PBE run on trigonal ScInGaN3 in #156 finished: unit cell volume (Z = 1) = 68.72 Å³, volume per atom = 11.45 Å³
HSE06 run on rhombohedral Sr2AsCl in #166 finished: unit cell volume (hexagonal axes, 12 atoms) = 379.3 Å³
r²SCAN run on orthorhombic BiCl3 in #62 finished: cell volume = 443.8 Å³, number of formula units Z = 4
HSE06 run on BaSb2AlGaO7 in R3 finished: volume of the conventional unit cell (hexagonal axes) = 640.2 Å³, number of atoms in the cell = 36